Calculations on HfTiIn2 in P4/mmm with DFT-r2SCAN yield a reflectivity (450 nm) of 46 %, a reflectivity (550 nm) of 46 %, a reflectivity (633 nm) of 48 % and a reflectivity (650 nm) of 48 %.

With DFT-r2SCAN, we obtain for cubic perovskite LiBaF3 a cohesive energy per atom of 5.05 eV atom⁻¹.

With DFT-HSE06, we obtain for Sr2BiFeO6 in P21/c a magnitude of the largest Fe magnetic moment within atomic spheres of 4.00 μB.

Calculations on a Ca-on-Zr antisite defect in Ca2ZrO4 (calcium zirconium oxide) in Pbam with r2SCAN with HSE06 band edges (remark: further charges may be stable) yield a PL band width W(300 K) for electron capture by the -1 state of 0.59 eV.

Calculations on LaCeI5 in P21/m with r2SCAN+rVV10 yield a magnetisation μ0M of 0.083 T.

Calculations on NiP2S6 in C2 with DFT-HSE06 yield a theoretical min. direct gap of 1.10 eV and a bandgap calculated with spin–orbit coupling (SOC) of 0.98 eV.

Calculations on CaAl9ZrO15(BO3) in P6_3/m with DFT-r2SCAN yield a dimensionless Fröhlich coupling strength for electrons of 3.28, a polaron binding energy E_pol (electron) of 274 meV and a mean longitudinal optical phonon energy of 79 meV.

Calculations on substitutional F on the Te site in GeSb2Te4 in R3m (Wyckoff site 3a, (x, y, z) = (0, 0, 0.44), atomic chemical potentials minimizing the defect formation energy) with r2SCAN+rVV10 with HSE06 band edges (remark: further charges may be stable) yield a formation energy with the Fermi level at midgap of 1.28 eV.

Calculations on HfO2(001) (baddeleyite structure) covered by Pt(111) with r2SCAN+rVV10 with HSE06 band edges yield an electron barrier height of 2.38 eV. As measured, Pt on HfO2 has a Schottky barrier for electrons of 3.3 eV (film, from band gap minus valence band offset, XPS).

Calculations on NaLiCaI4 (sodium lithium calcium iodide) in Pnma with r2SCAN+U ΔSCF, scaled to measurement yield an estimated lowest 4f→5d absorption energy of Ce³⁺ of 3.23 eV.

With DFT-r2SCAN, we obtain for Nb6AlSn in Amm2 a rigidity modulus of 68.3 GPa, a Young's modulus of elasticity of 180 GPa, a transverse contraction ratio of 0.32, a density of 8.05 g/cm^3, an incompressibility K of 166 GPa and a universal elastic anisotropy index of 0.48.

With r2SCAN with HSE06's shift, we obtain for a-Ge18As32S50 (at.%) (remark: a learned potential made the glass; this method failed a lab check: Tauc gap, between like materials) a theoretical Tauc band gap of 1.755 eV.

With DFT-r2SCAN, we obtain for FrK4Br5 (francium potassium bromide) in Immm ([010] axis strained by +3.6%, remaining dimensions unchanged) a softest optical mode frequency at q = 0 (negative if unstable) of 24.41 cm^-1, an average high-frequency dielectric constant of 2.423 and a directionally averaged long-wavelength refractive index of 1.557.

With r2SCAN+U, we obtain for perovskite MnSnO3 in Pnma an electron effective mass along the b axis of 0.28 m₀, an electron effective mass along c of 0.30 m₀ and an electron effective mass along [100] of 0.31 m₀.

Calculations on intermetallic RhCu in R-3m with PBEsol+SOC yield a theoretical Eg of 0.00 eV.

With DFT-HSE06, we obtain for P3TeO9 in Cc a magnitude of the largest Te magnetic moment within atomic spheres of 0.19 μB.

Calculations on In3Ga2Bi2 in C2/m with r2SCAN+rVV10 yield an indium 5s density of states at the Fermi energy per eV per indium atom of 0.14, an indium 5p density of states at the Fermi energy per eV per indium atom of 0.26, a gallium 4s density of states at the Fermi energy per eV per gallium atom of 0.093, a gallium 4p density of states at the Fermi energy per eV per gallium atom of 0.28, a bismuth 6s density of states at the Fermi energy per eV per bismuth atom of 0.051 and a bismuth 6p density of states at the Fermi energy per eV per bismuth atom of 0.39.

Calculations on the Si0.625Ge0.375/Ge interface, pseudomorphic on Si0.625Ge0.375(001) with HSE06 + SOC yield a conduction band offset Ec(Ge) − Ec(Si0.625Ge0.375) of 0.313 eV, a valence band offset Ev(Si0.625Ge0.375) − Ev(Ge) of -0.654 eV, a theoretical energy gap of Si0.625Ge0.375 of 0.990 eV and a theoretical energy gap of Ge of 0.649 eV.

With DFT-PBEsol, we obtain for LaCr2Si2C in P4/mmm (uniaxial strain ∥ [001]: -0.5%) a softest optical mode frequency at q = 0 (negative if unstable) of 165.5 cm^-1.

With Boltzmann equation in PET-MAD, on a structure that the potential relaxed and DFT didn't, we obtain for Cu3TaTeSe2S in Cm (temperature: 300) a relative coherence contribution to the lattice thermal conductivity at room temperature (BTE, machine-learned potential) of 1.46 %, a MLIP-BTE ratio of four-phonon to total scattering for heat-conducting modes at room temperature of 10.1 %, a phonon mean free path at 50% cumulative lattice thermal conductivity at room temperature (BTE, machine-learning potential) of 103.1 nm, a lattice thermal conductivity along the a axis at room temperature from the Boltzmann transport equation with a machine learning interatomic potential of 4.31 W m-1 K-1, a lattice thermal conductivity κb at room temperature from BTE calculations with an ML potential of 4.35 W m-1 K-1 and a c-axis lattice thermal conductivity at room temperature from the Boltzmann transport equation with a machine-learned potential of 4.15 W m-1 K-1.

With DFT-r2SCAN, we obtain for LaAs2P3 in P2_1/m (T = 600 K) a median mean free path of heat carriers of 4.9 nm, a median vg (heat carriers) of 2.2 km s⁻¹ and a median lifetime of heat-carrying phonons of 2.3 ps.

With r2SCAN+U, we obtain for Cs2SrPu3O12 in P-1 a depth of the other spin channel's band edge below the valence band maximum of 0.29 eV and an E_CBM(opposite spin) − E_CBM of 0.04 eV.

Calculations on the (100) surface plane of Cr2IrB2 (chromium iridium boride) in Pnnm (Cr termination above IrB2) with DFT-r2SCAN yield a directionally averaged tensile surface stress of 1.4 N/m.

Calculations on In2AlVO6 (indium aluminum vanadium oxide) in R3 with r2SCAN+U yield a hydrostatic pressure coefficient of the energy gap of -7.9 meV/GPa, a theoretical derivative of the band gap with respect to ln V of 1.48 eV, a theoretical aV (lowest direct gap) of 1.12 eV, a logarithmic volume derivative of the magnetic moment of 0.14 and an incompressibility K of 189 GPa.